DFT results

1. tungstenite (tungsten disulfide) [P6$_3$/mmc], Ti-on-W substitution: HSE06 zero-phonon line for hole capture in charge state -2 0.90 eV, E$_{rel}$ (h⁺ capture at q = -2) 0.02 eV, PL band maximum ħω_max for radiative capture of a VBM hole in charge state -2 0.89 eV, full width at half maximum of the emission band at 300 K for hole capture at charge -2 0.07 eV